First-principles data

## LiBC (No. 187)
HSEsol results
unit cell volume: 22.65 Å³
number of formula units Z: 1